Q: What does DFT (r2SCAN) give for Y3SbO7 (Cmcm, no. 63)?
A: The C11 is 264 GPa, the C12 is 99.2 GPa, the C13 is 111 GPa, the C22 is 305 GPa, the C23 is 116 GPa and the C33 is 315 GPa.

Task: estimate the hybrid DFT (HSE06) result for the (110) facet of ZnTa2O6 (Imm2, no. 44) (outermost layer half a layer of O, subsurface O and Ta, from the bulk band edges).
Answer: surface ionization potential 8.35 eV

Task: estimate the DFT (r2SCAN) result for Nb5Mo4Rh (P4/mmm, no. 123).
Answer: C11 374 GPa, C12 166 GPa, C13 141 GPa, C33 388 GPa, C44 54.4 GPa and C66 61.1 GPa

Task: estimate the r2SCAN + spin-orbit coupling result for electrons as charge carriers in 2H-CuAlO2.
Answer: Seebeck coefficient at 900 K and a carrier concentration of 1e+18 cm⁻³ -635 μV/K, Seebeck coefficient at 900 K and a carrier concentration of 1e+19 cm⁻³ -437 μV/K, Seebeck coefficient at 900 K and a carrier concentration of 1e+20 cm⁻³ -249 μV/K and Seebeck coefficient at 900 K and a carrier concentration of 1e+21 cm⁻³ -123 μV/K

Task: estimate the r2SCAN+rVV10 result for Ba9Bi3N2 (P-3m1, no. 164).
Answer: electron count per formula unit in the interstitial region 0.27

Task: estimate the DFT (r2SCAN) result for TiAu8Zn2 (C2/m, no. 12).
Answer: Ti 3d projected DOS at the Fermi level (states/eV per Ti atom) 1.75, Au 5d projected DOS at the Fermi level (states/eV per Au atom) 0.083 and Zn 3d projected DOS at the Fermi level (states/eV per Zn atom) 0.005

Task: estimate the r2SCAN with HSE06 band edges result for the point defect N_O in Y3TaO7 (C222_1, no. 20) (4b (0, 0.43, 0.25)).
Answer: zero-phonon line energy E_ZPL for capture of an electron by the defect with charge 0 4.16 eV, lattice reorganization energy λ (e⁻ capture, initial q = 0) 1.25 eV, mean phonon energy ħω for electron capture at q = 0 56 meV, lower bound on the Huang–Rhys factor S for electron capture in charge state 0 22.2 and vertical emission energy for radiative electron capture by the 0 state 2.91 eV

Task: estimate the r2SCAN + spin-orbit coupling result for SnNb3S6 (P6_3/mcm, no. 193) (remark: The undoped crystal's own electrons and holes change the coefficient by 10 μV/K or more up to 10²¹ per cm³ at 300 K, up to 10²¹ at 600 K and up to 10²¹ at 900 K, and the second set's often at heavier doping and lower temperature too. Those values hang on the overlap, and on giving electrons and holes the same relaxation time. r2SCAN can close a real gap. HSE06 gives these bands no gap).
Answer: undoped conductivity σ along lattice vector a divided by scattering time τ at room temperature 150 ×10¹⁸ per Ω m s, undoped conductivity σ along lattice vector a divided by scattering time τ at 600 K 150 ×10¹⁸ per Ω m s, undoped conductivity σ along lattice vector a divided by scattering time τ at 900 K 140 ×10¹⁸ per Ω m s, intrinsic c-axis conductivity normalised by the relaxation time τ at room temperature 4.8 ×10¹⁸ per Ω m s, intrinsic c-axis conductivity normalised by the relaxation time τ at 600 K 6.1 ×10¹⁸ per Ω m s and intrinsic c-axis conductivity normalised by the relaxation time τ at 900 K 7.5 ×10¹⁸ per Ω m s

Experiment gives LaSF (P4/nmm) a density of 5.581 g/cm³ (tetragonal PbFCl type, X-ray density).
Q: What does DFT (r2SCAN) give for PbFCl-type LaSF?
A: The E above hull is 0.0 meV atom⁻¹, the cohesion energy is 6.05 eV/atom and the mass density is 5.50 g/cc.

Q: What does DFT (r2SCAN) give for La3Pd2Pt (Cmmm, no. 65)?
A: The CIE L* is 77, the CIELAB a* is -8, the CIELAB yellow-blue coordinate b* is 5 and the C* (CIELAB color) is 10.

Q: What does DFT (r2SCAN) give for Bi13O20 (I23)?
A: The B/G is 1.75, the longitudinal speed of sound is 3.32 km/s, the sound velocity vT (shear mode) is 1.89 km/s, the average speed of sound is 2.10 km/s, the Debye temperature (ΘD) is 245 K and the minimum lattice thermal conductivity is 0.61 W m⁻¹ K⁻¹.

Task: estimate the DFT (r2SCAN) result for Sr4RuO6 (R-3c, no. 167) (at 600 kelvin).
Answer: κph 2.4 W m⁻¹ K⁻¹, phonon thermal conductivity of the isotopically pure crystal 2.4 W m⁻¹ K⁻¹, lattice thermal conductivity κL for 100 nm grains 2.0 W m⁻¹ K⁻¹, lattice thermal diffusivity (D_lat) 0.88 mm²/s, CV 2.68 MJ/(m³ K) and specific-heat-weighted anharmonic phonon linewidth in percent of frequency 4.6

Task: estimate the DFT (r2SCAN) result for AgAsO3 (C2/m, no. 12).
Answer: E above hull 7 meV atom⁻¹, cohesion energy 3.83 eV/atom and mass density 6.29 g/cc

Q: What does r2SCAN+U+rVV10 give for NaAg2MnBr6 (R3)?
A: The DOS(EF) is 0.52 per eV per atom.

Q: What does DFT (r2SCAN) give for ordered Ba0.75Sr0.25Pd2 (R3m, no. 160)?
A: The 5p-projected electron count per Ba site in the occupied bands is 5.9, the occupied Ba 5p band center relative to the Fermi level is -13.97 eV, the 4d-projected electron count per Pd site in the occupied bands is 9.5 and the occupied Pd 4d band center relative to the Fermi level is -2.77 eV.

Q: What does DFT (r2SCAN) give for Ce2Ir5B2 (R-3m, no. 166) (remark: metallic, and in good metals electrons carry most of the heat)?
A: The B/G is 2.20, the longitudinal speed of sound is 4.85 km/s, the sound velocity vT (shear mode) is 2.58 km/s, the average speed of sound is 2.88 km/s, the Debye temperature (ΘD) is 346 K and the minimum lattice thermal conductivity is 0.91 W m⁻¹ K⁻¹.

Task: estimate the DFT (r2SCAN) result for Heusler Cu2TiIn (Fm-3m, no. 225).
Answer: unscreened free-carrier plasma energy ħω_p 4.46 eV, lowest bulk plasmon energy 13.71 eV, solar absorptance αs (opaque) 53 %, visible transmittance T_vis at a film thickness of 10 nm 41 % and average interband contribution to Im(ε) in the 800–2500 nm range 17

Task: estimate the hybrid DFT (HSE06) result for CaCdHf2O6 (R-3, no. 148).
Answer: net magnetic moment μ 0.00 μB/atom

Q: What does r2SCAN+rVV10 give for PtTeSe (P3m1, no. 156)?
A: The Pt 5d projected DOS at the Fermi level (states/eV per Pt atom) is 0.27, the Te 5s projected DOS at the Fermi level (states/eV per Te atom) is 0.022, the Te 5p projected DOS at the Fermi level (states/eV per Te atom) is 0.32 and the Se 4p projected DOS at the Fermi level (states/eV per Se atom) is 0.22.

Task: estimate the r2SCAN, from the Fermi surface result for Mg2PtSi (P63/mmc).
Answer: average plasma frequency 4.67 eV

Q: What does DFT (r2SCAN) give for Ba2Ta2O7 (C2/m, no. 12)?
A: The principal EFG component Vzz at the Ba site is 8.90 ×10²¹ V/m², the electric field gradient asymmetry η at the barium nucleus is 0.57, the Ba quadrupolar coupling magnitude is 50.8 MHz, the frequency of the uppermost Ba NQR line is 26.7 MHz, the principal EFG component Vzz at the Ta site is 14.4 ×10²¹ V/m² and the electric field gradient asymmetry η at the tantalum nucleus is 0.17.

Task: estimate the DFT (r2SCAN) result for CrPd6Ga (P4/mmm).
Answer: 3d-projected electron count per Cr site in the occupied bands 4.8, occupied Cr 3d band center relative to the Fermi level -1.87 eV, 4d-projected electron count per Pd site in the occupied bands 9.3, occupied Pd 4d band center relative to the Fermi level -2.81 eV, 4s-projected electron count per Ga site in the occupied bands 1.2 and occupied Ga 4s band center relative to the Fermi level -6.50 eV

Q: What does PBEsol+D3 give for ordered Ga0.5Al0.5P0.5As0.5 (P3m1, no. 156) (remark: doubtful: it includes the strain energy of another functional's geometry)?
A: The formation enthalpy is -0.42 eV/atom.

Task: estimate the DFT (r2SCAN) result for ordered Cu7In0.5Ga0.5 (P4/mmm, no. 123).
Answer: ωp 7.62 eV, Fermi-surface rms average of vF 9.66 ×10⁵ m/s, ρλ 8.49 ×10⁻¹⁶ Ω m², lowest Drude plasma frequency 7.61 eV, largest principal value of ωp 7.63 eV and figure of merit ρλ along the optimal transport axis 8.34 ×10⁻¹⁶ Ω m²